Simulation summary

Q: What does r2SCAN give for the (11$\bar{2}$0) facet of Ga$_{2}$PSb (P3m1) (10.2 Å thick film)?
A: The E$_{vac}$ − E$_{CBM}$ is 3.87 eV.

Q: What does r2SCAN give for K3(CO3)F (R-3c)?
A: The energy above hull (E$_{hull}$) is 3 meV atom⁻¹, the crystal binding energy relative to isolated atoms is 4.61 eV/atom and the calculated density is 2.55 g/cm^3.